| Compound | Space group | System | Functional | Remark | Result |
|---|---|---|---|---|---|
| O2Sc | P-1, triclinic | - | HSE03 | - | density of states within about 0.2 eV of the Fermi energy 0.135 states/eV per atom |
| SbSc2Sn | R-3m, rhombohedral | - | DFT-LDA | - | density of states within about 0.2 eV of the Fermi energy 0.400 states/eV per atom; mean Fermi velocity ⟨vF⟩ 5.783 10⁵ m/s; Hill shear modulus 25.65 GPa; Young's modulus E in the Hill approximation 68.82 GPa; c11 101.8 GPa; c12 46.33 GPa |
| Ge2NiSi2Ti3 | Pmm2, orthorhombic | - | WC | - | density of states within about 0.2 eV of the Fermi energy 0.542 states/eV per atom |
| In5N2Sb3 | Imm2, orthorhombic | - | MS0 | - | density of states within about 0.2 eV of the Fermi energy 0.270 states/eV per atom |
| MoNb3Ru2 | P4/mmm, tetragonal | - | BEEF-vdW | doubtful | density of states within about 0.2 eV of the Fermi energy 0.822 states/eV per atom |
| CoSe2 | C2/m | (001) surface, 8.0 Å film | GGA-PBEsol | - | density of states within about 0.2 eV of the Fermi energy 0.388 states/eV per atom |
| MoPd3Zn2 | P4/mmm | - | HSE06 hybrid DFT | - | density of states within about 0.2 eV of the Fermi energy 0.378 states/eV per atom |
| Ge5Si4C | Imm2 | -1.5% biaxial strain in the (001) plane | r2SCAN meta-GGA | - | density of states within about 0.2 eV of the Fermi energy 0.042 states/eV per atom; strain energy Es 5.194 meV/atom; direction-averaged in-plane stress σip (positive for tension) -2.865 GPa |
| CaRu2As2 | I4/mmm | - | WC | - | density of states within about 0.2 eV of the Fermi energy 0.301 states/eV per atom |
| Mo3Nb2Ta | Cmm2, orthorhombic | - | GGA-PBEsol | - | density of states within about 0.2 eV of the Fermi energy 0.703 states/eV per atom; Hill shear modulus 79.09 GPa; Young's modulus E in the Hill approximation 212.9 GPa; Drude ħω_p (rms average over x, y and z) 7.062 eV; directionally averaged resistivity–mean free path product 7.353 10⁻¹⁶ Ω m²; Poisson's ratio (Hill) 0.346 |
| AgGaSc | P-62m, hexagonal | - | DFT-LDA | - | density of states within about 0.2 eV of the Fermi energy 0.470 states/eV per atom |
| RhSe2Tl | R-3m, rhombohedral | - | DFT-LDA | - | density of states within about 0.2 eV of the Fermi energy 0.468 states/eV per atom; mean Fermi velocity ⟨vF⟩ 3.897 10⁵ m/s |
| TaBS | R-3m | - | rVV10 | - | density of states within about 0.2 eV of the Fermi energy 0.174 states/eV per atom; Hill shear modulus 51.03 GPa; Young's modulus E in the Hill approximation 127.6 GPa; c11 302.6 GPa; c12 73.04 GPa; c13 21.66 GPa |
| AsNi2Pd2Sb | P4mm, tetragonal | - | vdW-DF-cx | - | density of states within about 0.2 eV of the Fermi energy 0.769 states/eV per atom |
| BaBr6Ni | R-3m, rhombohedral | - | DFT-LDA | - | density of states within about 0.2 eV of the Fermi energy 0.471 states/eV per atom |
| Ni4Sn2YZn | R-3m, rhombohedral | - | r2SCAN meta-GGA | - | density of states within about 0.2 eV of the Fermi energy 0.549 states/eV per atom |
| AlGaMn4N2 | P-6m2, hexagonal | - | optPBE-vdW | - | density of states within about 0.2 eV of the Fermi energy 0.701 states/eV per atom; spin polarization P close to the Fermi level -27.52 %; maximum site-projected spin moment 1.747 μ_B |
| Si4Ti3W3 | Amm2, orthorhombic | - | AM05 | - | density of states within about 0.2 eV of the Fermi energy 0.650 states/eV per atom |
| In3S4 | Cmmm, orthorhombic | [010] axis strained uniaxially by -1% | r2SCAN meta-GGA | - | density of states within about 0.2 eV of the Fermi energy 0.134 states/eV per atom; uniaxial stress (tension positive) -1.037 GPa |
| NiO2 | I4_1/amd, tetragonal | - | MS0 | - | density of states within about 0.2 eV of the Fermi energy 0.397 states/eV per atom |
| YRu2SiP | I4mm | - | r2SCAN meta-GGA | - | density of states within about 0.2 eV of the Fermi energy 0.317 states/eV per atom |
| Ti2InAl3 | Cmmm | - | GGA-PBEsol | - | density of states within about 0.2 eV of the Fermi energy 0.462 states/eV per atom; Hill shear modulus 72.84 GPa; Young's modulus E in the Hill approximation 178.6 GPa; Drude ħω_p (rms average over x, y and z) 3.704 eV; directionally averaged resistivity–mean free path product 17.74 10⁻¹⁶ Ω m²; Poisson's ratio (Hill) 0.226 |
| Ga2InZr | P4/mmm, tetragonal | - | r2SCAN meta-GGA | - | density of states within about 0.2 eV of the Fermi energy 0.441 states/eV per atom; Drude ħω_p (rms average over x, y and z) 6.864 eV; in-plane Drude plasma frequency 6.984 eV; intraband plasma energy for polarisation parallel to the c axis 6.618 eV; directionally averaged resistivity–mean free path product 10.18 10⁻¹⁶ Ω m²; in-plane ρ0 × λ (⊥ c) 9.739 10⁻¹⁶ Ω m² |
| L12 AgCu3 | - | - | HSE12s | doubtful: the k-mesh, or the interpolation on it, may be too coarse | density of states within about 0.2 eV of the Fermi energy 0.284 states/eV per atom; mean Fermi velocity ⟨vF⟩ 11.26 10⁵ m/s |
| TiTeH2 | R-3m | - | rVV10 | - | density of states within about 0.2 eV of the Fermi energy 0.207 states/eV per atom; Hill shear modulus 20.49 GPa; Young's modulus E in the Hill approximation 54.26 GPa; c11 160.4 GPa; c12 50.19 GPa; c13 14.10 GPa |
| ordered LaSb0.5As0.5 | R-3m, rhombohedral | - | HSE06 hybrid DFT | - | density of states within about 0.2 eV of the Fermi energy 0.077 states/eV per atom |
| InPt2Zn | Pmm2, orthorhombic | (010) biaxial strain, ε = -0.5% | HSE06 hybrid DFT | - | density of states within about 0.2 eV of the Fermi energy 0.221 states/eV per atom; mean Fermi velocity ⟨vF⟩ 12.98 10⁵ m/s; strain energy Es 0.738 meV/atom; direction-averaged in-plane stress σip (positive for tension) -1.434 GPa |
| MoNbS2Se2 | Cm, monoclinic | two-dimensional crystal, 2-layer | DFT-LDA | - | density of states within about 0.2 eV of the Fermi energy 0.585 states/eV per atom |
| V2MnGa | Ama2 | - | GGA-PBEsol | - | density of states within about 0.2 eV of the Fermi energy 0.791 states/eV per atom |
| AsC2Hf4Te (11-20) | P-6m2, hexagonal | 3.4 Å thick | HSE12s | - | density of states within about 0.2 eV of the Fermi energy 0.453 states/eV per atom |
| Si2CGe | Pmm2 | -0.75% uniaxial strain along [010] | GGA-PBEsol | doubtful: the k-mesh, or the interpolation on it, may be too coarse | density of states within about 0.2 eV of the Fermi energy 0.188 states/eV per atom; mean Fermi velocity ⟨vF⟩ 5.614 10⁵ m/s; Drude ħω_p (rms average over x, y and z) 3.493 eV; directionally averaged resistivity–mean free path product 25.51 10⁻¹⁶ Ω m²; strain energy Es 0.368 meV/atom; uniaxial stress (tension positive) -1.076 GPa |
| IrSi | Pmmn, orthorhombic | with the lattice vectors of NiSi | r2SCAN meta-GGA | - | density of states within about 0.2 eV of the Fermi energy 0.680 states/eV per atom; mean Fermi velocity ⟨vF⟩ 3.769 10⁵ m/s |